First-principles data

1. Pb2ZrTiO6 in Fm-3m: DFT (PBE) unit-cell volume (40 atoms) 541.0 Å³
2. MgAgAs-type YAuPb: r²SCAN+rVV10 cell volume V 309.2 Å³, number of formula units Z 4
3. Mg2Y2Rh4Sn3Si in Cm, #8: r2SCAN meta-GGA unit cell volume 462.6 Å³, number of atoms in the cell 24
4. IrCu in P4mm, #99: PET-OMat-S (machine-learned potential) volume of the unit cell (6 atoms) 80.01 Å³
5. Ir3Rh in Pm-3m, #221: rSCAN unit-cell volume 56.38 Å³, number of formula units Z 1
6. Cd2Fe3Si in R-3m, #166: HSE12s unit-cell volume (hexagonal axes, Z = 3) 286.9 Å³
7. Cs2Mg3SiAs4 in C222, #21: r2SCAN meta-GGA unit cell volume (20 atoms) 572.6 Å³, volume per atom 28.63 Å³
8. BiMg2VO6 in Pnma, #62: r2SCAN meta-GGA conventional cell volume (Z = 4) 528.0 Å³